Calculated properties

## TiZrHfTe₆ (#149)
HSE06+D3(BJ) results
volume of the unit cell: 241.6 Å³
number of atoms in the cell: 9

## Hg₂CdSeTe₂ (#36)
r2SCAN meta-GGA results
volume of the unit cell: 798.1 Å³
number of formula units Z: 4

## In4AlPSb4 (R3m)
PET-OMAD-S (machine-learned potential) results
volume of the unit cell (hexagonal axes): 945.6 Å³
number of formula units Z: 3

## CrMnRuIn (F-43m)
r2SCAN meta-GGA results
volume of the unit cell: 250.1 Å³
number of formula units Z: 4

## SiGe (#6)
DFT-LDA results
volume of the unit cell: 168.8 Å³
number of atoms in the cell: 8
volume per atom: 21.10 Å³

## Ta₂O₅ (#55)
DFT (PBEsol) results
volume of the unit cell: 243.7 Å³
number of atoms in the cell: 14
volume per atom: 17.41 Å³

## In₃Sc₂YTe₆ (#12)
DFT (PBEsol) results
volume of the unit cell (Z = 2): 715.2 Å³

## NbTaCN (#8)
SevenNet-l3i5 (machine-learned potential) results
volume of the unit cell (Z = 8): 359.2 Å³

## spinel SnZn₂O₄ (#227)
HSEsol+SOC results
volume of the unit cell (56 atoms): 628.8 Å³
volume per atom: 11.23 Å³

## LiAlSeCl2 (Cc)
r2SCAN+rVV10 results
volume of the unit cell (Z = 4): 480.4 Å³

## Ca₃PBrI₂ (#6)
DFT (PBEsol) results
remark: doubtful: it relaxed to a cell whose proportions differ from the given one's by over 8%
volume of the unit cell (7 atoms): 262.8 Å³

## NaAu (Fm-3m)
HSE06 hybrid DFT results
volume of the unit cell (Z = 4): 220.3 Å³
volume per atom: 27.54 Å³

## Ag (#139)
GFN1-xTB (tight binding) results
remark: doubtful: it relaxed to a cell whose proportions differ from the given one's by over 8%
volume of the unit cell: 38.25 Å³
number of atoms in the cell: 2
volume per atom: 19.13 Å³

## Mo₂TaNb (#225)
DFT (PBE) results
volume of the unit cell: 270.7 Å³
number of formula units Z: 4

## SnZnCa₂BaSiO₈ (#143)
MACE-MPA-0 (machine-learned potential) results
volume of the unit cell (14 atoms): 198.7 Å³

## Cu₂Na₂Rb₂SbP (#6)
DFT (PBEsol) results
volume of the unit cell (8 atoms): 208.1 Å³
volume per atom: 26.01 Å³

## full-Heusler AuBa₂Sb
r2SCAN+SOC results
volume of the unit cell (16 atoms): 563.8 Å³
volume per atom: 35.24 Å³

## BiP (P-6m2)
DFT (PBEsol) results
volume of the unit cell (2 atoms): 48.37 Å³

## Co2Ni2GeSi (P4/mmm)
DFT (PBEsol) results
volume of the unit cell: 148.8 Å³
number of atoms in the cell: 12

## AlW₆Ge (#200)
MACE-MPA-0 (machine-learned potential) results
volume of the unit cell (8 atoms): 122.9 Å³

## BaCdF4 (I41/amd)
r2SCAN+rVV10 results
volume of the unit cell: 382.3 Å³
number of atoms in the cell: 24

## Na3BN2 (P21/c)
r2SCAN meta-GGA results
volume of the unit cell (Z = 4): 326.2 Å³

## ZnNa₆Sb₂ (#12)
r2SCAN meta-GGA results
volume of the unit cell (18 atoms): 498.6 Å³

## HfLi₂F₆ (#162)
HSE06 hybrid DFT results
volume of the unit cell (Z = 1): 100.1 Å³